Compound	Symmetry	Theory	Remark	Magnetic moment per formula unit [μB]
MgB2O4	P21/c	DFT-r2SCAN	-	0.00
Al1 O3 Rb3	C2/m	DFT-r2SCAN	-	0.00
Be1 Mg1 O3 Zn1	Cmc2₁	DFT-r2SCAN	-	0.00
Te6 V2 Zr1	C2/m	HSE06+D3(BJ)	-	3.37
L10 MnAl	-	DFT-r2SCAN	-	0.00
Bi5 La1 O9	Cm	r2SCAN+rVV10	-	0.00
SrIrRhO6	P-31m	SOGGA	another spin order may be lower	0.71
LiCu2TaSe4	Pma2	DFT-PBE	-	0.00
B4 O12 Si3	I4̄3d	r2SCAN+rVV10	-	0.00
S8 Sn1 Ti1 V2	P2/m	BEEF-vdW	doubtful: it relaxed to a cell whose proportions differ from the given one's by over 8%; another spin order may be lower	1.84
Co1 Ir7 Re2	P4/nmm	DFT-r2SCAN	-	0.00
Ca1 Sn6 Y1	Fm3̄m	DFT-r2SCAN	-	0.00